According to DFT (r2SCAN), La5Pt2Bi (I4/mcm) has an avg. Bader vol. (La) of 26.4 Å³, an avg. Bader vol. (Pt) of 33.5 Å³ and an avg. Bader vol. (Bi) of 45.0 Å³.
At the HSE06 with spin–orbit coupling level, conduction-band electrons in Ba2Sc2O5 (Pbam, #55) shows a maximum power factor per unit relaxation time (PF/τ) for Seebeck magnitudes ≥ 100 μV/K at 300 K of 5.4 ×10¹⁰ W/(m K² s).
According to DFT (r2SCAN), Rh(Se2O5)(SeO4) (Cc, #9) has a μ_0M of 0.064 T.
According to hybrid DFT (HSE06), the (11-20) surface of SrIrCuZn (R3m) (8.6 Å film) (remark: doubtful: it includes the strain energy of another functional's geometry) has an E_surf of 1.03 J/m^2.
At the r2SCAN+rVV10 level, AgSbO(SeO3)2 (Cmcm) shows a ΔH_f of -0.97 eV/atom.
At the DFT (r2SCAN) level, a dilute solid solution of manganese in SrPdSn3 (I4mm, #107) (remark: it replaces Pd) shows a ΔH_soln (at solute saturation) of 0.50 eV, a misfit volume ΔV of 5.5 Å³ per solute atom and a solute magnetic moment of 3.8 μ_B.
According to DFT (r2SCAN), SrIn2SnO6 (R3, #146) has a V_zz at the Sr nucleus of 8.56 ×10²¹ V/m², a η_Q(Sr) of 0.00, an absolute value of the nuclear quadrupole coupling constant of strontium of 63.1 MHz, a Sr NQR frequency ν_NQR (highest line) of 10.5 MHz, a V_zz at the Sn nucleus of 1.74 ×10²¹ V/m² and a η_Q(Sn) of 0.00.
At the r2SCAN+rVV10 level, NaSr2SbBr8 (P2/m) shows an E_hull of 61 meV atom⁻¹, an atomization energy per atom of 3.31 eV/atom, a density of 3.86 g/cm³ and a heat of formation with spin-orbit effects included of -1.666 eV/atom.
At the DFT (r2SCAN) level, AgAsS2 (C2/c, #15) shows a pressure derivative of the band gap of -97.3 meV/GPa, a theoretical band-gap deformation potential dE_g/d ln V of 4.21 eV, a theoretical hydrostatic deformation potential of the lowest direct gap (dE/d ln V) of 4.95 eV and a hydrostatic bulk modulus of 43.3 GPa.
According to r2SCAN+U, Fe8TiO14 (R3, #146) has an average volume per atom of 10.3 Å³ per atom.
At the HISS level, FePt3B2 (Fmm2) (on the lattice of FeNi3B2) shows a theoretical band-gap energy of 0.00 eV.
At the DFT (PBEsol) level, Au6AgSn (P-6m2, #187) shows a density of electronic states g(E) within roughly 0.4 eV on either side of the Fermi level of 0.288 states/eV per atom.
Measurements on Ni3Sb (δ, Pmmn) find a formation enthalpy of -75.3 kJ/mol, or -0.195 eV/atom. According to r2SCAN+rVV10, Ni3Sb (I4/mmm) has a ΔH_f of -0.10 eV/atom.
At the r2SCAN+U level, NiSiO4 (P1, #1) shows a ΔH_f of -1.96 eV/atom.
According to r2SCAN+U+rVV10, Hg3VO2F6 (C2/m, #12) has a hole effective mass at 19° from [101] of 6.2 m_0, a hole eff. mass (b direction) of 9.1 m_0 and a m_h* (24° from c) of 24 m_0.
According to r2SCAN+rVV10, glassy (Al2O3)0.439(SiO2)0.36(TiO2)0.201 (remark: a learned potential made the glass) has a c_v (harmonic, 100 K) of 0.233 kJ/(kg K), a c_v (harmonic, 150 K) of 0.397 kJ/(kg K), a c_v (harmonic, 200 K) of 0.540 kJ/(kg K), a c_v (harmonic, 250 K) of 0.656 kJ/(kg K), a c_v (harmonic, 300 K) of 0.750 kJ/(kg K) and a c_v (harmonic, 400 K) of 0.882 kJ/(kg K).